{"formula": "Rb2S7Sb4", "sg": "P-1", "xc": "r²SCAN+rVV10", "total magnetic moment per atom [Bohr magnetons per atom]": 0.00}
{"formula": "Cl6KMnNa", "sg": "C2", "case": "spins 120° spiral", "xc": "PBEsol+U", "total magnetic moment per atom [Bohr magnetons per atom]": 0.00}
{"formula": "CeN2Sm", "sg": "I41/amd", "xc": "r2SCAN", "remark": "4f moments left out; the magnetic order is undecided", "total magnetic moment per atom [Bohr magnetons per atom]": 0.00}
{"formula": "Ba2CrNbS6", "sg": "Fm-3m", "xc": "LDA", "remark": "not the ground state", "total magnetic moment per atom [Bohr magnetons per atom]": 0.29}
{"formula": "Ag2Al6AsP3S4", "sg": "P2/m", "xc": "r2SCAN", "total magnetic moment per atom [Bohr magnetons per atom]": 0.00}
{"formula": "N5PuTh2", "sg": "C2/c", "xc": "r2SCAN", "total magnetic moment per atom [Bohr magnetons per atom]": 0.00}
{"formula": "O6Ra2ReSc", "sg": "Fm-3m", "xc": "r2SCAN", "total magnetic moment per atom [Bohr magnetons per atom]": 0.00}
{"formula": "Ge2MnPt9", "sg": "P4/mmm", "xc": "r2SCAN", "total magnetic moment per atom [Bohr magnetons per atom]": 0.00}